DFT results

When hexagonal ordered WSe1.5S0.5 (P-6m2) is calculated with r2SCAN with spin–orbit coupling (remark: The undoped crystal's own electrons and holes change the coefficient by 10 μV/K or more up to 10¹⁸ per cm³ at 600 K and up to 10¹⁹ at 900 K, and the second set's often at heavier doping and lower temperature too. Those values, of which some even have their sign reversed, hang on the gap, and on giving electrons and holes the same relaxation time. r2SCAN usually makes a gap too narrow. HSE06 gives these bands a gap of 0.77 eV), the undoped electrical conductivity over relaxation time along the a axis at 300 K is 9.7e-05 ×10¹⁸ per Ω m s, the undoped electrical conductivity over relaxation time along the a axis at 600 K is 0.048 ×10¹⁸ per Ω m s and the undoped electrical conductivity over relaxation time along the a axis at 900 K is 0.45 ×10¹⁸ per Ω m s. When orthorhombic CuInGa (Pmmm) is calculated with r²SCAN, the unscreened Drude plasma energy is 6.71 eV, the unscreened plasma energy (minimum over polarisation directions) is 6.34 eV, the lowest plasmon energy ħω_pl is 13.11 eV, the localised surface plasmon Q factor (−ε1/ε2) for 633 nm light is 0.48, the solar absorptance of an opaque sample is 27 % and the visible light transmittance of a 10 nm film is 10 %. When the point defect Cl(O) in triclinic C2H8NNaO6P2 (P-1) (2i position, fractional coordinates 0.24, 0.47, 0.63) is calculated with r2SCAN+rVV10 with HSE06 band edges, the ε(+1/−1) − Ev is 4.42 eV and the Ec − ε(+1/−1) is 2.81 eV. When Co3In4 (R-3m) is calculated with r²SCAN, the 3d orbital population per Co atom (occupied states) is 7.9, the EF-referenced center of mass of the occupied Co 3d partial DOS is -1.86 eV, the 5s orbital population per In atom (occupied states) is 1.1, the EF-referenced center of mass of the occupied In 5s partial DOS is -6.33 eV, the 5p orbital population per In atom (occupied states) is 2.3 and the EF-referenced center of mass of the occupied In 5p partial DOS is -3.75 eV. When CsRbSnS3 (C2/m) is calculated with r2SCAN+rVV10, the E_f is -1.1 eV per atom. We ran HSE on tetragonal Ga2Se2Te (I41md) (uniaxial strain ε = -1% along [001]) and found that its calculated smallest direct gap is 2.705 eV, its strain energy is 0.360 meV per atom and its stress along the uniaxial loading direction (positive for tension) is -0.389 GPa. We ran r2SCAN+rVV10 on monoclinic Ba7SrPd3 (Cm) and found that its elastic stiffness C44 is 8.7 GPa, its elastic stiffness C55 is 3.2 GPa, its elastic stiffness C66 is 3.6 GPa, its elastic stiffness C15 is 0.0 GPa, its elastic stiffness C25 is -2.7 GPa and its elastic stiffness C35 is 2.7 GPa. When triclinic C15H18N4O2 (P-1) is calculated with r2SCAN+rVV10, the me* is 8.60 m_0. We ran HSE on hexagonal NaCuS (P63/mmc) and found that its calculated smallest direct gap is 1.559 eV. When orthorhombic SrTm2O4 (Pnma) (T = 600 K) is calculated with r²SCAN, the median velocity of phonons carrying heat along the best-conducting direction is 2.0 km s⁻¹ and the median τph (heat carriers, highest-κ direction) is 3.0 ps. We ran r2SCAN+rVV10 on monoclinic V7Se12 (C2/m) and found that its modulus of rigidity is 29.5 GPa, its tensile modulus is 73.5 GPa, its Poisson's ratio σ is 0.24, its density is 5.79 g/cm3, its bulk modulus −V(∂P/∂V) is 45.5 GPa and its universal anisotropy index (5G_V/GR + KV/KR − 6) is 2.0. We ran HSE12 on WPdNi4 (F-43m) and found that its density of states N(E) averaged over approximately EF ± 0.2 eV is 0.439 states/eV per atom. When Cl on F's site in α-KHF2 (I4/mcm) is calculated with r2SCAN with HSE06 band edges, the free-to-bound emission linewidth at 300 K (electron capture in charge state +2) is 1.47 eV. When electrons in LaAsO3 (P21/m) is calculated with HSE06 with spin–orbit coupling, the Seebeck coefficient at 600 K and a carrier concentration of 1e+18 cm⁻³ is -646 μV K⁻¹, the Seebeck coefficient at 600 K and a carrier concentration of 1e+19 cm⁻³ is -448 μV K⁻¹, the Seebeck coefficient at 600 K and a carrier concentration of 1e+20 cm⁻³ is -256 μV K⁻¹ and the Seebeck coefficient at 600 K and a carrier concentration of 1e+21 cm⁻³ is -99 μV K⁻¹. We ran r2SCAN+rVV10 on rhombohedral SrHfAs2 (R3m) and found that its average net Bader charge per Sr atom is 1.38 e, its average net Bader charge per Hf atom is 1.88 e and its average net Bader charge per As atom is -1.63 e. We ran r²SCAN on BiAlTeO6 (P-31c) (at 600 K) and found that its median heat-carrier MFP is 8.4 nm, its median velocity of the phonons responsible for heat conduction is 2.4 km s⁻¹ and its median τ of heat-carrying phonons is 4.2 ps. We ran r2SCAN+U on triclinic Cu3ZnW4O16 (P1) and found that its E_f is -1.8 eV per atom. When Cu15Si4(100) with a CuTe(001) overlayer is calculated with r2SCAN+rVV10, the ideal work of separation (W_sep) is 0.830 J/m^2, the shortest distance across the interface is 2.53 Å and the ΔΦ (CuTe relative to Cu15Si4) is -0.204 eV. We ran r2SCAN+rVV10 on monoclinic Sn6As5 (C2/m) and found that its interband ε2 at 0.5 eV is 86, its interband ε2 at 0.75 eV is 62, its interband ε2 at 1 eV is 57, its interband ε2 at 1.25 eV is 51, its interband ε2 at 1.5 eV is 42 and its interband ε2 at 2 eV is 34. We ran r²SCAN on Tm3Ir3Ga8 (Immm) and found that its Re εr at 633 nm wavelength is 7.1 and its imaginary permittivity ε″ at 633 nm is 19. We ran r2SCAN+U shifted to the HSE06 gap on pyrochlore Lu2V2O7 (Fd-3m) and found that its RI (long-wavelength limit) is 2.32, its high-frequency relative permittivity is 5.37, its 589 nm refractive index is 2.45, its lowest photon energy with direct absorption coefficient α_dir ≥ 1 μm⁻¹ is 2.72 eV, its calculated energy difference ΔE (absorption onset minus band gap) is 0.62 eV and its lowest photon energy with direct absorption coefficient α_dir ≥ 10 μm⁻¹ is 2.81 eV. We ran r²SCAN on Li3(N2H4)(BH4)3 (P21) and found that its maximum clamped-ion Pockels coefficient is 0.14 pm/V. When monoclinic PdSeO4 (C2/c) is calculated with r2SCAN with spin–orbit coupling (remark: The undoped crystal's own electrons and holes change the coefficient by 10 μV/K or more up to 10¹⁸ per cm³ at 900 K, and the second set's often at heavier doping and lower temperature too. Those values hang on the gap, and on giving electrons and holes the same relaxation time. r2SCAN usually makes a gap too narrow. HSE06 gives these bands a gap of 3.26 eV; The holes are so heavy that they may hop rather than move in bands, which the calculation assumes), the undoped Seebeck coefficient along the best-conducting direction at 900 K is -54 μV K⁻¹, the S (undoped, second-best conducting axis, 900 K) is -588 μV K⁻¹ and the intrinsic thermopower along the third most conductive direction at 900 K is -214 μV K⁻¹. We ran r2SCAN+rVV10 on trigonal CsScGeCl6 (P312) and found that its Pugh's ratio B/G is 4.90, its vl is 2.97 km s⁻¹, its S-wave velocity VS is 1.19 km s⁻¹, its vm is 1.35 km s⁻¹, its Debye temperature θD is 125 K and its minimum lattice contribution to the thermal conductivity is 0.29 W m-1 K-1. When Sr6Te2S3Se (C2) is calculated with GGA-PBEsol, the polycrystalline P-wave velocity is 4.311 km s⁻¹, the aggregate shear-wave velocity VS is 2.531 km s⁻¹ and the ΘD (elastic) is 268.2 K. When cubic Ca6LaTe8 (Fm-3m) is calculated with r2SCAN+rVV10, the optical reflectivity R at 450 nm is 28 %, the optical reflectivity R at 550 nm is 20 %, the optical reflectivity R at 633 nm is 17 % and the optical reflectivity R at 650 nm is 17 %. When monoclinic YbTaO4 (C2/c) is calculated with r2SCAN and HSE06, the largest ωLO among the polar modes is 836 cm^-1. When tetragonal MoMnAs (P4/nmm) is calculated with GGA-PBEsol (remark: not the ground state; without LO-TO splitting), the maximum zone-center phonon frequency (no LO-TO splitting) is 267 cm^-1. We ran r²SCAN on trigonal TaCrFe4 (P-3m1) and found that its ⟨V_Bader⟩(Ta) is 15.2 Å3, its ⟨V_Bader⟩(Cr) is 12.6 Å3 and its ⟨V_Bader⟩(Fe) is 12.9 Å3. We ran r2SCAN+rVV10 with HSE06 band edges on C2/m Pt3Si(110) on Cmcm MgTi2O5(110) (remark: this method failed a lab check: a barrier's change between two metals on one substrate) and found that its n-type SBH is 1.08 eV and its p-type SBH is 3.37 eV. We ran r2SCAN+rVV10 on NbRuSb(110) with a Ba3SiO5(112) overlayer and found that its ideal work of separation (W_sep) is 1.35 J/m^2, its shortest distance across the interface is 1.88 Å and its interface dipole potential step ΔV is -3.90 eV. When holes in AgCSO3F3 (R-3) is calculated with r2SCAN with spin–orbit coupling, the maximum PF/τ at 300 K is 10 ×10¹⁰ W/(m K² s), the maximum PF/τ at 600 K is 15 ×10¹⁰ W/(m K² s) and the maximum PF/τ at 900 K is 15 ×10¹⁰ W/(m K² s).